Computed values

Within HSE06, AlCuSeS (#9) is found to have an average volume per atom of 20.2 Å³ per atom.
Within r²SCAN+U, RhCoBa2O6 (#139) is found to have a CIE 1976 lightness of 60, a CIE a* of 9, a colour coordinate b* of 21 and a CIELAB chroma of 23.